DFT results

DFT-HSE06 gives CdSiAsP in I212121 a highest principal lattice thermal conductivity at 300 K from the Peierls–Boltzmann equation with the HSE06 hybrid functional of 9.84 W/(m·K).
DFT-HSE06 gives Ge<sub>3</sub>O<sub>8</sub>Zn<sub>2</sub> in #12 (temperature: 300) a highest principal lattice thermal conductivity at 300 K from the Peierls–Boltzmann equation with the HSE06 hybrid functional of 16.92 W/(m·K), a direction-averaged LTC in the isotopically pure limit at 300 K (phonon BTE at the HSE06 level) of 14.03 W/(m·K), a HSE06-BTE ratio of four-phonon to total scattering for heat-conducting modes at T = 300 K of 4.3 %, a MFP below which phonons contribute 50% of κ<sub>lat</sub> at 300 K (HSE06, BTE) of 94.4 nm, a BTE-calculated a-axis lattice thermal conductivity κ<sub>L</sub> at T = 300 K at the HSE06 level of 11.84 W/(m·K) and a HSE06 phonon thermal conductivity in the b direction at 300 K from Boltzmann transport theory of 13.73 W/(m·K).
DFT-HSE06 predicts that Cu<sub>3</sub>Ta<sub>7</sub>O<sub>19</sub> (copper tantalum oxide) in #2 (temperature: 300) has a highest principal lattice thermal conductivity at 300 K from the Peierls–Boltzmann equation with the HSE06 hybrid functional of 4.12 W/(m·K), a direction-averaged LTC in the isotopically pure limit at 300 K (phonon BTE at the HSE06 level) of 3.45 W/(m·K), a HSE06-BTE ratio of four-phonon to total scattering for heat-conducting modes at T = 300 K of 10.5 %, a MFP below which phonons contribute 50% of κ<sub>lat</sub> at 300 K (HSE06, BTE) of 7.7 nm, a BTE-calculated a-axis lattice thermal conductivity κ<sub>L</sub> at T = 300 K at the HSE06 level of 2.86 W/(m·K) and a HSE06 phonon thermal conductivity in the b direction at 300 K from Boltzmann transport theory of 3.20 W/(m·K).
DFT-HSE06 predicts that TlCuZrS<sub>3</sub> (thallium copper zirconium sulfide) in #63 has a highest principal lattice thermal conductivity at 300 K from the Peierls–Boltzmann equation with the HSE06 hybrid functional of 2.02 W/(m·K).
DFT-HSE06 predicts that Ca<sub>2</sub>Ge<sub>3</sub>O<sub>8</sub> in #12 (temperature: 300) has a highest principal lattice thermal conductivity at 300 K from the Peierls–Boltzmann equation with the HSE06 hybrid functional of 9.84 W/(m·K), a direction-averaged LTC in the isotopically pure limit at 300 K (phonon BTE at the HSE06 level) of 7.60 W/(m·K), a HSE06-BTE ratio of four-phonon to total scattering for heat-conducting modes at T = 300 K of 6.0 %, a MFP below which phonons contribute 50% of κ<sub>lat</sub> at 300 K (HSE06, BTE) of 42.3 nm, a BTE-calculated a-axis lattice thermal conductivity κ<sub>L</sub> at T = 300 K at the HSE06 level of 7.27 W/(m·K) and a HSE06 phonon thermal conductivity in the b direction at 300 K from Boltzmann transport theory of 6.19 W/(m·K).